Calculated properties

Sr₂Zn₄In₃Ga [P4̄m2, #115]; r²SCAN; ΔHf -0.36 eV per atom
Pr3Rh2Ge3 [Cmcm], no spin; r²SCAN; ΔHf -0.93 eV per atom
Pt₂PTe₂ [P6₃/mmc, #194]; r2SCAN+rVV10; ΔHf -0.28 eV per atom
FePdNi [I4mm]; MACE-MPA-0 (machine-learned potential); ΔHf -0.04 eV per atom
ZrVBr6 [P-31m]; LDA (remark: doubtful: it includes the strain energy of another functional's geometry); ΔHf -1.48 eV per atom
Eu₂PuMoO₆ [C2/m, #12]; r2SCAN+U; ΔHf -3.05 eV per atom
Mn₂FeAl [Imm2, #44]; r²SCAN; ΔHf -0.16 eV per atom
Cd₂PCl [I4̄2d, #122]; r²SCAN; ΔHf -0.59 eV per atom